Computed values

compound & symmetry & system & theory & remark & result \\
\hline
Zn2MgO3 & P-3m1 & Ag atom occupying a Zn lattice site (site 2 of 2), 1 in every 16 substituted & r2SCAN & - & cell length a 3.014 Å; cell length c 14.80 Å; average distance from the impurity site to the 6 nearest atoms 2.263 Å; change in average atomic volume 1.261 % \\
Y4CAsS2 & I4/mmm & - & r2SCAN & - & intraband plasma frequency 3.67 eV; root-mean-square Fermi velocity 7.33 ×10⁵ m/s; resistivity–mean free path product (ρλ) 26.9 ×10⁻¹⁶ Ω m²; ħω_p,min 3.50 eV; Drude plasma energy (maximum over directions) 3.75 eV; ρλ along the most favorable axis 25.3 ×10⁻¹⁶ Ω m² \\
a-Zr22.6Ta9.2O68.2 & - & - & r2SCAN & a learned potential made the glass & ε_s 20.619 \\
ordered Mg0.25Cd0.25Zn0.5Te0.25S0.75 & Cm & - & r2SCAN & - & ⟨ε_∞⟩ 5.552; orientationally averaged refractive index in the long-wavelength limit 2.356 \\